First-principles data

MgGeF$_6$ (P$\bar{3}$1c, trigonal) was studied in DFT (r2SCAN), where its cell volume equals 180.0 Å³ and its number of atoms in the cell equals 16.
Within DFT (LDA), MgLa$_2$SnO$_6$ (R$\bar{3}$, rhombohedral) is found to have a conventional cell volume (hexagonal axes) of 373.5 Å³, a number of atoms in the cell of 30 and a volume per atom of 12.45 Å³.
Within DFT (r2SCAN), In3Ga2Te5 (I4/mmm) is found to have a unit cell volume of 568.3 Å³, a number of atoms in the cell of 20 and a volume per atom of 28.42 Å³.
Mn$_5$Hg (Cmmm, orthorhombic) was studied in MACE-MPA-0 (machine-learned potential), where its unit cell volume equals 160.3 Å³ and its number of atoms in the cell equals 12.
Within HSE12s+SOC, CaMg (Pm$\bar{3}$m, cubic) is found to have a volume of the conventional unit cell (2 atoms) of 64.07 Å³.
TaWIrRh$_5$ (Amm2, orthorhombic) was studied in DFT-PBEsol, where its volume of the conventional unit cell (16 atoms) equals 225.6 Å³ and its volume per atom equals 14.10 Å³.
Within BLYP, PbZrO$_3$ (P2$_1$/m, monoclinic) is found to have a unit cell volume of 153.5 Å³, a number of formula units Z of 2 and a volume per atom of 15.35 Å³.
TiZnB (P$\bar{3}$m1, trigonal) was studied in r2SCAN+rVV10, where its unit cell volume equals 73.78 Å³ and its number of atoms in the cell equals 6.